Computed values

Ca4 Pd1 in Pm-3m, no. 221 / SCAN+rVV10 / cell volume (Z = 1): 182.0 Å³